Calculated properties

Within PBEsol, harmonic, InZrRu₂ [Fm3̄m] is found to have an upper bound over lower bound of the lowest phononic bandgap from DFT-PBEsol (taken as 1 without a gap) of 1, an E_ZPE from PBEsol phonons of 29.5 meV per atom and a vibrational entropy at 298 K (PBEsol) of 133.6 J/(mol K).